triclinic Li2FeVP4O14 (space group P1); r²SCAN+U; mean Bader charge (Li): 0.92 e; mean Bader charge (Fe): 2.07 e; mean Bader charge (V): 2.07 e; mean Bader charge (P): 3.89 e; mean Bader charge (O): -1.54 e
monoclinic Cs2GeOSeS (space group C2/m); r²SCAN+rVV10; mean Bader charge (Cs): 0.82 e; mean Bader charge (Ge): 1.73 e; mean Bader charge (O): -1.30 e; mean Bader charge (Se): -0.98 e; mean Bader charge (S): -1.08 e
orthorhombic MoPaBi2O8 (space group Cmmm); r²SCAN; mean Bader charge (Bi): 2.02 e; mean Bader charge (Pa): 2.97 e; mean Bader charge (Mo): 2.56 e; mean Bader charge (O): -1.20 e
CaZrAu2Ga2 (space group P-6m2); r²SCAN; mean Bader charge (Ca): 1.46 e; mean Bader charge (Zr): 1.62 e; mean Bader charge (Au): -1.35 e; mean Bader charge (Ga): -0.19 e
monoclinic PaPbTl2Br8 (space group P2/m); r²SCAN+rVV10; mean Bader charge (Tl): 0.70 e; mean Bader charge (Pb): 1.22 e; mean Bader charge (Pa): 2.31 e; mean Bader charge (Br): -0.62 e
monoclinic Sc5YS6 (space group C2/m); r²SCAN; mean Bader charge (Y): 1.73 e; mean Bader charge (Sc): 1.62 e; mean Bader charge (S): -1.64 e
orthorhombic Au9Ca3Si2 (space group Pnnm); r²SCAN; mean Bader charge (Ca): 1.48 e; mean Bader charge (Au): -0.68 e; mean Bader charge (Si): 0.85 e
tetragonal WCe2N4 (space group I4/mmm); r²SCAN; mean Bader charge (Ce): 1.97 e; mean Bader charge (W): 2.51 e; mean Bader charge (N): -1.61 e
cubic Al4PuCe (space group F-43m); r²SCAN; mean Bader charge (Ce): 1.01 e; mean Bader charge (Pu): 0.78 e; mean Bader charge (Al): -0.45 e
monoclinic Ti5Se8 (space group C2/m); r²SCAN; mean Bader charge (Ti): 1.60 e; mean Bader charge (Se): -1.00 e
cubic AgCu4Zr (space group F-43m); r²SCAN; mean Bader charge (Zr): 1.67 e; mean Bader charge (Cu): -0.31 e; mean Bader charge (Ag): -0.42 e
RbAsIF3 (space group P-1); r²SCAN; mean Bader charge (Rb): 0.91 e; mean Bader charge (As): 1.90 e; mean Bader charge (I): -0.63 e; mean Bader charge (F): -0.73 e
rhombohedral PbSr4O6 (space group R-3c); r²SCAN; mean Bader charge (Sr): 1.58 e; mean Bader charge (Pb): 1.94 e; mean Bader charge (O): -1.38 e
rhombohedral Ti2CSb (space group R-3m); r²SCAN; mean Bader charge (Ti): 1.50 e; mean Bader charge (C): -2.14 e; mean Bader charge (Sb): -0.86 e
tetragonal AuPt4Sc5 (space group P4/mmm); r²SCAN; mean Bader charge (Sc): 1.68 e; mean Bader charge (Pt): -1.72 e; mean Bader charge (Au): -1.51 e
monoclinic Sn4Au2Cu (space group C2/m); r²SCAN; mean Bader charge (Cu): -0.07 e; mean Bader charge (Au): -0.91 e; mean Bader charge (Sn): 0.47 e
monoclinic Cs2Ca2P6O18·2H2O (space group P21/c); r²SCAN; mean Bader charge (Cs): 0.92 e; mean Bader charge (Ca): 1.69 e; mean Bader charge (H): 0.63 e; mean Bader charge (P): 3.86 e; mean Bader charge (O): -1.55 e
orthorhombic ZnAu2Pd3 (space group Cmmm); r²SCAN; mean Bader charge (Pd): -0.08 e; mean Bader charge (Au): -0.16 e; mean Bader charge (Zn): 0.56 e
monoclinic CuBrCl (space group Cm); r²SCAN+U+rVV10; mean Bader charge (Cu): 0.90 e; mean Bader charge (Br): -0.38 e; mean Bader charge (Cl): -0.52 e
monoclinic La6Sb2As3Se (space group C2/m); r²SCAN+rVV10; mean Bader charge (La): 1.63 e; mean Bader charge (Sb): -1.60 e; mean Bader charge (As): -1.73 e; mean Bader charge (Se): -1.40 e
orthorhombic CdMg2SeS2 (space group Cmc21); r²SCAN+rVV10; mean Bader charge (Mg): 1.67 e; mean Bader charge (Cd): 0.88 e; mean Bader charge (Se): -1.24 e; mean Bader charge (S): -1.49 e
orthorhombic Y2SbSe (space group Pmmn); r²SCAN+rVV10; mean Bader charge (Y): 1.72 e; mean Bader charge (Sb): -1.84 e; mean Bader charge (Se): -1.60 e
hexagonal Rh6YbAs4 (space group P-6m2); r²SCAN; mean Bader charge (Yb): 1.49 e; mean Bader charge (Rh): -0.20 e; mean Bader charge (As): -0.07 e
cubic Ag3KS2 (space group Fd-3m); r²SCAN; mean Bader charge (K): 0.81 e; mean Bader charge (Ag): 0.30 e; mean Bader charge (S): -0.86 e